[DFT (PBE)] BaGe4 (#139): cell volume V = 257.3 Å³, number of atoms in the cell = 10
[WC] LaYGa2 (#123): unit cell volume (Z = 1) = 95.68 Å³
[r2SCAN meta-GGA] Mn5C2 (#15): volume of the conventional unit cell = 289.5 Å³, number of atoms in the cell = 28
[r2SCAN+rVV10] Ba3SbI3 (I4132): cell volume (Z = 8) = 2737 Å³
[r2SCAN meta-GGA] silicon dioxide (#62): unit cell volume = 100.8 Å³, number of atoms in the cell = 12, volume per atom = 8.401 Å³
[r2SCAN+SOC] NbWMn4 (#164): unit-cell volume (Z = 2) = 150.2 Å³
[HSE06 hybrid DFT] D022 TaPd3 (#139): volume of the conventional unit cell = 120.8 Å³, number of atoms in the cell = 8
[SG4] Nb3Mo5 (P4/mmm): cell volume V (Z = 1) = 128.6 Å³
[r2SCAN+rVV10] Si5As3H (#12): unit-cell volume (36 atoms) = 757.4 Å³
[DFT (PBEsol)] silver(I) chloride (#186): unit cell volume = 101.7 Å³, number of formula units Z = 2, volume per atom = 25.43 Å³
[HSE06 hybrid DFT] CaB6O4N4 (#60): unit cell volume (60 atoms) = 603.0 Å³
[PET-MAD-S 1.6 (machine-learned potential)] BaAg2SnSe4 (#23): cell volume = 456.2 Å³, number of formula units Z = 2, volume per atom = 28.51 Å³
[r2SCAN meta-GGA] Cr2Ir (#227): unit cell volume = 291.6 Å³, number of atoms in the cell = 24
[EAM (force field)] Co3Pd2Ni (#74) (remark: doubtful: it relaxed to a cell whose proportions differ from the given one's by over 8%): unit cell volume = 300.9 Å³, number of atoms in the cell = 24
[r2SCAN meta-GGA] Ir6Sn3B2Sb2 (#189): unit cell volume (13 atoms) = 216.8 Å³, volume per atom = 16.68 Å³
[SCAN] BeSc2P2S (P-6m2): volume of the unit cell (6 atoms) = 127.4 Å³